{"formula": "cubic In2O3", "case": "Vac(In)–F(O) center", "xc": "PBE0", "remark": "the host may rearrange around F_O–v_In(+1)", "binding energy (positive if they attract) (F_O(+1) + v_In(0) → F_O–v_In(+1)) [eV]": 0.84}
{"formula": "CaCu4Au", "sg": "F-43m", "xc": "r²SCAN", "states at the Fermi level per eV per atom of its element (Ca 3d)": 0.43, "states at the Fermi level per eV per atom of its element (Cu 3d)": 0.14, "states at the Fermi level per eV per atom of its element (Au 5d)": 0.045}